Calculated properties

Task: estimate the r2SCAN result for Cu2GaS3 [Cc].
Answer: elastic constant (C11) 139 GPa, elastic constant (C12) 63.0 GPa, elastic constant (C13) 56.4 GPa, elastic constant (C22) 139 GPa, elastic constant (C23) 55.7 GPa and elastic constant (C33) 146 GPa